With r2SCAN meta-GGA, we obtain for V6PdAs (Pm-3) a number of electrons in occupied 3d states per V atom of 4.0, a normalized first moment of the occupied V 3d projected density of states about E_F of -1.65 eV, a number of electrons in occupied 4d states per Pd atom of 9.0, a normalized first moment of the occupied Pd 4d projected density of states about E_F of -4.46 eV, a number of electrons in occupied 4s states per As atom of 1.5 and a normalized first moment of the occupied As 4s projected density of states about E_F of -12.65 eV.
With r2SCAN meta-GGA, we obtain for Ba3YbRu2O9 (P63/mmc) a number of electrons in occupied 5p states per Ba atom of 5.9, a normalized first moment of the occupied Ba 5p projected density of states about E_F of -12.26 eV, a number of electrons in occupied 5d states per Yb atom of 1.3, a normalized first moment of the occupied Yb 5d projected density of states about E_F of -3.92 eV, a number of electrons in occupied 4f states per Yb atom of 13.1 and a normalized first moment of the occupied Yb 4f projected density of states about E_F of -1.89 eV.
Calculations on CaRh4In (F-43m) with r2SCAN meta-GGA yield a number of electrons in occupied 4d states per Rh atom of 8.4, a normalized first moment of the occupied Rh 4d projected density of states about E_F of -2.42 eV, a number of electrons in occupied 5s states per In atom of 1.2, a normalized first moment of the occupied In 5s projected density of states about E_F of -6.42 eV, a number of electrons in occupied 5p states per In atom of 2.1 and a normalized first moment of the occupied In 5p projected density of states about E_F of -3.22 eV.
With r2SCAN meta-GGA, we obtain for Zr4RhPd3 (Pm) a number of electrons in occupied 4d states per Zr atom of 2.9, a normalized first moment of the occupied Zr 4d projected density of states about E_F of -2.37 eV, a number of electrons in occupied 4d states per Rh atom of 8.3, a normalized first moment of the occupied Rh 4d projected density of states about E_F of -3.04 eV, a number of electrons in occupied 4d states per Pd atom of 9.1 and a normalized first moment of the occupied Pd 4d projected density of states about E_F of -4.02 eV.
Calculations on Rh3Te2 (Ibam) with r2SCAN meta-GGA yield a number of electrons in occupied 4d states per Rh atom of 8.4, a normalized first moment of the occupied Rh 4d projected density of states about E_F of -2.41 eV, a number of electrons in occupied 5s states per Te atom of 1.7, a normalized first moment of the occupied Te 5s projected density of states about E_F of -12.53 eV, a number of electrons in occupied 5p states per Te atom of 3.9 and a normalized first moment of the occupied Te 5p projected density of states about E_F of -4.81 eV.
Calculations on BaInSn (P-6m2) with r2SCAN meta-GGA yield a number of electrons in occupied 5s states per Sn atom of 1.4, a normalized first moment of the occupied Sn 5s projected density of states about E_F of -7.82 eV, a number of electrons in occupied 5p states per Sn atom of 3.3 and a normalized first moment of the occupied Sn 5p projected density of states about E_F of -2.51 eV.
Calculations on BaMg2In3 (Cmcm) with r2SCAN meta-GGA yield a number of electrons in occupied 5p states per Ba atom of 6.0, a normalized first moment of the occupied Ba 5p projected density of states about E_F of -14.51 eV, a number of electrons in occupied 5s states per In atom of 1.4, a normalized first moment of the occupied In 5s projected density of states about E_F of -5.68 eV, a number of electrons in occupied 5p states per In atom of 2.8 and a normalized first moment of the occupied In 5p projected density of states about E_F of -2.55 eV.
Calculations on Tl2AgHg2Br8 (C2/m) with r²SCAN+rVV10 yield a number of electrons in occupied 6s states per Tl atom of 2.0, a normalized first moment of the occupied Tl 6s projected density of states about E_F of -4.00 eV, a number of electrons in occupied 6p states per Tl atom of 0.8, a number of electrons in occupied 4d states per Ag atom of 9.6, a normalized first moment of the occupied Ag 4d projected density of states about E_F of -3.77 eV and a number of electrons in occupied 5d states per Hg atom of 9.9.
With r2SCAN meta-GGA, we obtain for SrYRh2In4 (Amm2) a number of electrons in occupied 5p states per In atom of 2.2 and a normalized first moment of the occupied In 5p projected density of states about E_F of -2.70 eV.
With r2SCAN meta-GGA, we obtain for CuZr4Se8 (F-43m) a number of electrons in occupied 3d states per Cu atom of 9.7, a normalized first moment of the occupied Cu 3d projected density of states about E_F of -2.45 eV, a number of electrons in occupied 4d states per Zr atom of 2.7, a number of electrons in occupied 4p states per Se atom of 4.6 and a normalized first moment of the occupied Se 4p projected density of states about E_F of -3.66 eV.
Calculations on Tl3NpSe4 (C2/c) with r²SCAN+rVV10 yield a number of electrons in occupied 6s states per Tl atom of 1.8, a centre of gravity of the occupied Tl 6s states with respect to the top of the valence band of -4.75 eV, a number of electrons in occupied 6p states per Tl atom of 1.1, a number of electrons in occupied 6d states per Np atom of 2.2, a number of electrons in occupied 5f states per Np atom of 3.9 and a centre of gravity of the occupied Np 5f states with respect to the top of the valence band of -1.30 eV.
Calculations on Dy6FeSb2 (P-62m) with r²SCAN+rVV10 yield a number of electrons in occupied 5p states per Sb atom of 3.8 and a normalized first moment of the occupied Sb 5p projected density of states about E_F of -3.10 eV.
Calculations on Gd3AgSiS7 (P63) with r2SCAN meta-GGA yield a number of electrons in occupied 4d states per Ag atom of 9.7, a centre of gravity of the occupied Ag 4d states with respect to the top of the valence band of -3.90 eV, a number of electrons in occupied 5d states per Gd atom of 1.8, a number of electrons in occupied 4f states per Gd atom of 7.1, a centre of gravity of the occupied Gd 4f states with respect to the top of the valence band of -4.71 eV and a number of electrons in occupied 3p states per Si atom of 2.2.
With r²SCAN+U, we obtain for HgInNpI6 (P312) a number of electrons in occupied 5d states per Hg atom of 10, a centre of gravity of the occupied Hg 5d states with respect to the top of the valence band of -4.17 eV, a number of electrons in occupied 5s states per In atom of 1.1, a centre of gravity of the occupied In 5s states with respect to the top of the valence band of -5.80 eV, a number of electrons in occupied 5p states per In atom of 1.6 and a number of electrons in occupied 6d states per Np atom of 1.8.
Calculations on Cs2Mg3S4 (Ibam) with r²SCAN+rVV10 yield a number of electrons in occupied 5p states per Cs atom of 6.0, a centre of gravity of the occupied Cs 5p states with respect to the top of the valence band of -7.36 eV, a number of electrons in occupied 3p states per S atom of 5.4 and a centre of gravity of the occupied S 3p states with respect to the top of the valence band of -1.06 eV.
With r2SCAN meta-GGA, we obtain for Ba5Ag2Au5 (C2/m) a number of electrons in occupied 5p states per Ba atom of 6.0, a normalized first moment of the occupied Ba 5p projected density of states about E_F of -14.25 eV, a number of electrons in occupied 4d states per Ag atom of 9.9, a normalized first moment of the occupied Ag 4d projected density of states about E_F of -5.09 eV, a number of electrons in occupied 5d states per Au atom of 9.8 and a normalized first moment of the occupied Au 5d projected density of states about E_F of -4.46 eV.